Computed values

D019 Ir3Mo by r2SCAN meta-GGA -> magnetic moment 0.00 μB/formula unit
IrCo2TaH in Pmma, #51 by r2SCAN meta-GGA -> magnetic moment 0.96 μB/formula unit
AlSi3N5 in P21/c by r2SCAN meta-GGA -> magnetic moment 0.00 μB/formula unit
GaMnSe2Br in P2/m, #10 by r2SCAN meta-GGA (remark: not the ground state) -> magnetic moment 4.99 μB/formula unit
GaPt5As in P4/mmm, #123 by r2SCAN meta-GGA -> magnetic moment 0.00 μB/formula unit
AuLiCl2 in Ibam, #72 by r2SCAN+rVV10 -> magnetic moment 0.00 μB/formula unit
Ca2MgFeC4O12 in P-1, #2 by r2SCAN+U -> magnetic moment 4.0 μB/formula unit
Bi8Pt3Co in P2/m, #10 by r2SCAN+rVV10 -> magnetic moment 0.00 μB/formula unit